Simulation summary

Within optB88-vdW, WV3Si2Ge2 in Pm is found to have a cell volume V (Z = 1) of 116.9 Å³.
GaP (gallium phosphide) was studied in PET-OMAD-S (machine-learned potential), where its unit cell volume equals 160.9 Å³, its number of atoms in the cell equals 8 and its volume per atom equals 20.11 Å³.
TiZrHf2Se8 in I-4 was studied in SevenNet-l3i5 (machine-learned potential), where its volume of the conventional unit cell (24 atoms) equals 572.9 Å³.
Within r²SCAN, NiPtSi4 in R-3m is found to have a cell volume (hexagonal axes) of 262.6 Å³, a number of formula units Z of 3 and a volume per atom of 14.59 Å³.
Within r2SCAN+rVV10, ZrBeTe in Cmcm is found to have a unit-cell volume of 245.4 Å³ and a number of formula units Z of 4.
A15 GaNb3 in Pm-3n was studied in PBE+rVV10L, where its unit cell volume (8 atoms) equals 137.4 Å³ and its volume per atom equals 17.18 Å³.
Sr4BaO5 in C2/m was studied in rigid-ion Morse (force field), where its unit cell volume equals 354.7 Å³ and its number of formula units Z equals 2.
Within PET-OMat-S (machine-learned potential), olivine lithium nickel phosphate (remark: not the ground state) is found to have a unit cell volume of 283.4 Å³ and a number of atoms in the cell of 28.
Within PET-OMAD-S (machine-learned potential), SiGeC4N8 in P-43m is found to have a unit cell volume of 310.6 Å³ and a number of formula units Z of 1.
Ga2BaTe4 in Fddd was studied in r2SCAN+rVV10, where its volume of the unit cell (224 atoms) equals 7887 Å³.
MnPtZn4 in Cmmm was studied in r²SCAN, where its volume of the conventional unit cell (12 atoms) equals 170.4 Å³.
ZrZn3 in Pm-3m was studied in PET-MAD-S 1.6 (machine-learned potential), where its conventional cell volume (4 atoms) equals 65.57 Å³ and its volume per atom equals 16.39 Å³.